First-principles data

Within r2SCAN+rVV10, amorphous Si37Al35La28 oxide (remark: a learned potential made the glass) is found to have a density of 3.94 g/cm3.
amorphous hafnium lanthanum silicon aluminum oxynitride (Hf0.58La0.23Si0.14Al0.05O0.744N0.744) was studied in r2SCAN+rVV10 (remark: a learned potential made the glass), where its density equals 7.91 g/cm3.
Within DFT-r2SCAN, KNbO3 (P4mm) is found to have a density of 4.60 g/cm3. As measured, KNbO3 (Amm2) has a density of 4.64 g/cm³ (298 K).
TiNb2WN4 (P3m1) was studied in DFT-r2SCAN, where its density equals 9.460 g/cm3, its average nearest-neighbour interatomic distance equals 2.171 Å, its a-axis length equals 2.909 Å, its c-axis lattice parameter equals 11.34 Å and its mean bond length between the Nb site and its 6 nearest neighbours equals 2.220 Å.
Within DFT-r2SCAN, Sc3AuGa2AlGe2 (Amm2) is found to have a density of 6.619 g/cm3, an average nearest-neighbour interatomic distance of 2.648 Å, an a-axis length of 4.080 Å, a lattice constant b of 12.09 Å, a c-axis lattice parameter of 6.546 Å and a mean bond length between the Au site and its 9 nearest neighbours of 2.705 Å.
Within DFT-r2SCAN, LaAlWO6 (P-31c) is found to have a density of 6.43 g/cm3, an E_hull (compound itself excluded from the hull) of 40 meV per atom and a cohesive energy of 6.69 eV per atom.
Within r2SCAN+rVV10, Zr4AsTe5 (C2/m) is found to have a density of 6.52 g/cm3, an E_hull (compound itself excluded from the hull) of 63 meV per atom, a cohesive energy of 5.02 eV per atom and a total density of states (TDOS) at EF of 0.54 per eV per atom.
YPaC2 (R-3m) was studied in DFT-r2SCAN, where its density equals 8.54 g/cm3, its E_hull (compound itself excluded from the hull) equals -47 meV per atom, its cohesive energy equals 7.01 eV per atom and its total density of states (TDOS) at EF equals 0.13 per eV per atom.
Cu2MnFeO4 (P-1) was studied in r2SCAN+U, where its density equals 5.46 g/cm3 and its E_hull (compound itself excluded from the hull) equals 10 meV per atom.
Within r2SCAN+rVV10, amorphous Se0.49Ge0.28Si0.23 (remark: a learned potential made the glass) is found to have a density of 3.96 g/cm3.
Cu2ZnSiTe2S2 (C2) was studied in DFT-r2SCAN, where its density equals 5.13 g/cm3, its E_hull (compound itself excluded from the hull) equals 54 meV per atom and its cohesive energy equals 3.45 eV per atom.
Sr2NbVO6 (C2/m) was studied in r2SCAN+U, where its density equals 5.54 g/cm3.
Within r2SCAN+rVV10, ScP2Se6 (R3) is found to have a density of 4.14 g/cm3.
Within DFT-r2SCAN, Sc7Rh2Se2 (Imm2) is found to have a density of 5.06 g/cm3, an E_hull (compound itself excluded from the hull) of -14 meV per atom, a cohesive energy of 5.10 eV per atom and a total density of states (TDOS) at EF of 0.66 per eV per atom.
Within DFT-r2SCAN, Au7InGa3Rh3O14 (R3) is found to have a density of 10.47 g/cm3, an E_hull (compound itself excluded from the hull) of 30 meV per atom and a cohesive energy of 4.27 eV per atom.
amorphous Te0.54Se0.27Ga0.19 was studied in r2SCAN+rVV10 (remark: a learned potential made the glass), where its density equals 5.287 g/cm3, its Young's modulus of elasticity equals 22.067 GPa, its average CN equals 2.687, its average distance between bonded atoms equals 2.621 Å and its per-atom formation energy equals -0.189 eV per atom.
V7O12 (R-3) was studied in DFT-r2SCAN, where its density equals 5.00 g/cm3, its E_hull (compound itself excluded from the hull) equals 35 meV per atom, its cohesive energy equals 6.14 eV per atom and its total density of states (TDOS) at EF equals 0.25 per eV per atom.
Within r2SCAN+rVV10, Sr2Bi2O4Se (I4/mmm) is found to have a density of 6.92 g/cm3, an E_hull (compound itself excluded from the hull) of 57 meV per atom, a cohesive energy of 4.53 eV per atom and a total density of states (TDOS) at EF of 0.16 per eV per atom.
MoIrAl3 (I4mm) was studied in DFT-r2SCAN, where its density equals 8.47 g/cm3, its E_hull (compound itself excluded from the hull) equals 198 meV per atom, its cohesive energy equals 5.16 eV per atom and its total density of states (TDOS) at EF equals 0.47 per eV per atom.
Y3Rh (Pnma) was studied in DFT-r2SCAN, where its density equals 5.63 g/cm3, its E_hull (compound itself excluded from the hull) equals -7 meV per atom, its cohesive energy equals 4.97 eV per atom and its total density of states (TDOS) at EF equals 0.91 per eV per atom.
Ta4Rh9Pt7 (P4/mmm) was studied in DFT-r2SCAN, where its density equals 16.90 g/cm3, its E_hull (compound itself excluded from the hull) equals 24 meV per atom, its cohesive energy equals 6.61 eV per atom and its total density of states (TDOS) at EF equals 0.83 per eV per atom.
CuMgV2O6 (Amm2) was studied in r2SCAN+U, where its density equals 3.44 g/cm3 and its E_hull (compound itself excluded from the hull) equals 55 meV per atom.
YTa3N6 (P21/m) was studied in DFT-r2SCAN, where its density equals 10.47 g/cm3, its E_hull (compound itself excluded from the hull) equals 58 meV per atom and its cohesive energy equals 7.05 eV per atom.
amorphous Hf0.53Mg0.47O1.53 was studied in r2SCAN+rVV10 (remark: a learned potential made the glass), where its density equals 7.266 g/cm3, its Young's modulus of elasticity equals 148.233 GPa, its mean number of nearest neighbours around a cation equals 5.718, its average distance between bonded atoms equals 2.078 Å and its per-atom formation energy equals -3.419 eV per atom.